First-principles data

formula & symmetry & functional & mean phonon Γ/ω at room temperature (r2SCAN+U BTE) [%] \\
\hline
Mg$_{11}$NiO$_{12}$ & P4/mmm & Boltzmann equation in r2SCAN+U & 0.77 \\